First-principles data

Within r²SCAN+U, SrLaNiRuO<sub>4</sub> (I-4m2) is found to have a maximum local moment m<sub>max</sub> of 1.13 μ_B, a μ_0M_s of 0.32 T, a magnitude of the spin polarisation of the Fermi-level density of states of 90 % and an energy advantage of parallel spin alignment over the best alternative arrangement of 8 meV per magnetic atom.

Within r²SCAN+U, Na4FeO5 (P-1) is found to have a maximum local moment m<sub>max</sub> of 2.44 μ_B, a μ_0M_s of 0.00 T and an energy advantage of parallel spin alignment over the best alternative arrangement of -8.8 meV per magnetic atom.

Within r²SCAN+rVV10, U<sub>2</sub>OSe<sub>2</sub> (P2<sub>1</sub>2<sub>1</sub>2<sub>1</sub>) is found to have a maximum local moment m<sub>max</sub> of 2.23 μ_B and a μ_0M_s of 0.00 T.

U<sub>2</sub>Pt<sub>2</sub>Sn (P4<sub>2</sub>/mnm) was studied in r2SCAN (remark: the magnetic order is undecided), where its maximum local moment m<sub>max</sub> equals 2.17 μ_B, its μ_0M_s equals 0.01 T, its magnitude of the spin polarisation of the Fermi-level density of states equals 24 % and its energy advantage of parallel spin alignment over the best alternative arrangement equals -7 meV per magnetic atom.

Within PBE, CsFeHgAs (P4/nmm) is found to have a maximum local moment m<sub>max</sub> of 2.20 μ_B, a μ_0M_s of 0.00 T, a magnitude of the spin polarisation of the Fermi-level density of states of 0.0 % and an energy advantage of parallel spin alignment over the best alternative arrangement of -101 meV per magnetic atom.

Ba<sub>2</sub>Eu<sub>2</sub>ON<sub>2</sub> (I4/mmm) was studied in r²SCAN+rVV10 (remark: the magnetic order is undecided), where its maximum local moment m<sub>max</sub> equals 6.43 μ_B, its μ_0M_s equals 1.07 T, its magnitude of the spin polarisation of the Fermi-level density of states equals 86 % and its energy advantage of parallel spin alignment over the best alternative arrangement equals 1 meV per magnetic atom.

Within r²SCAN+U, Cs<sub>2</sub>CoO<sub>3</sub> (Cc) (remark: the magnetic order is undecided) is found to have a maximum local moment m<sub>max</sub> of 1.98 μ_B, a μ_0M_s of 0.24 T and an energy advantage of parallel spin alignment over the best alternative arrangement of 0.0 meV per magnetic atom.

BaPb<sub>2</sub>CoO<sub>5</sub> (I4/mcm) was studied in r2SCAN, where its maximum local moment m<sub>max</sub> equals 2.86 μ_B, its μ_0M_s equals 0.00 T and its energy advantage of parallel spin alignment over the best alternative arrangement equals -34 meV per magnetic atom.

Within r²SCAN+U, Ba2NdFeO5 (P21/m) (remark: 4f moments left out) is found to have a maximum local moment m<sub>max</sub> of 3.70 μ_B, a μ_0M_s of 0.00 T and an energy advantage of parallel spin alignment over the best alternative arrangement of -3.2 meV per magnetic atom.

Within r²SCAN+rVV10, Sr<sub>2</sub>Cr(BO<sub>3</sub>)<sub>2</sub> (C2/m) (remark: the magnetic order is undecided) is found to have a maximum local moment m<sub>max</sub> of 3.10 μ_B, a μ_0M_s of 0.37 T and an energy advantage of parallel spin alignment over the best alternative arrangement of 0.0 meV per magnetic atom.

RbCoMn<sub>3</sub>O<sub>8</sub> (R-3m) was studied in r²SCAN+rVV10 (remark: the magnetic order is undecided), where its maximum local moment m<sub>max</sub> equals 2.54 μ_B, its μ_0M_s equals 0.56 T and its energy advantage of parallel spin alignment over the best alternative arrangement equals 0.0 meV per magnetic atom.

Within r²SCAN+U+rVV10, LiCoCl<sub>3</sub> (R3c) is found to have a maximum local moment m<sub>max</sub> of 2.66 μ_B, a μ_0M_s of 0.00 T and an energy advantage of parallel spin alignment over the best alternative arrangement of -26 meV per magnetic atom.

CsVF4 (P4/mmm) was studied in r²SCAN+U, where its maximum local moment m<sub>max</sub> equals 1.50 μ_B, its μ_0M_s equals 0.00 T and its energy advantage of parallel spin alignment over the best alternative arrangement equals -12 meV per magnetic atom.

Within r²SCAN+U+rVV10, γ-FeO(OH) (Cmc2<sub>1</sub>) is found to have a maximum local moment m<sub>max</sub> of 3.97 μ_B, a μ_0M_s of 0.00 T and an energy advantage of parallel spin alignment over the best alternative arrangement of -106 meV per magnetic atom. In the lab, FeO(OH) (goethite, Pnma) shows an ordered moment of 3.8 μB (for Fe). In the lab, FeO(OH) (α, goethite, Pnma) shows a saturation magnetisation of 0.0025 T (298 K, approximate, weak ferromagnetism of antiferromagnet).

Within r2SCAN, LaNiMn<sub>2</sub>O<sub>6</sub> (Immm) is found to have a maximum local moment m<sub>max</sub> of 2.88 μ_B, a μ_0M_s of 0.00 T, a magnitude of the spin polarisation of the Fermi-level density of states of 0.0 % and an energy advantage of parallel spin alignment over the best alternative arrangement of -27 meV per magnetic atom.

Within PBE, A15 V<sub>3</sub>Al is found to have a maximum local moment m<sub>max</sub> of 0.22 μ_B, a μ_0M_s of 0.20 T, a magnitude of the spin polarisation of the Fermi-level density of states of 17 % and an energy advantage of parallel spin alignment over the best alternative arrangement of 1.7 meV per magnetic atom.